With r²SCAN, we obtain for TiNiGe (titanium nickel germanide) in No. 186 a V/N of 14 A^3/atom. With r²SCAN, we obtain for Sc4PSe3 in No. 65 a volume-normalised absorption cross-section of a small spherical particle in water over 400–700 nm of 19 μm²/μm³ and a volume-normalised absorption cross-section of a small spherical particle in water over 700–1350 nm of 16 μm²/μm³.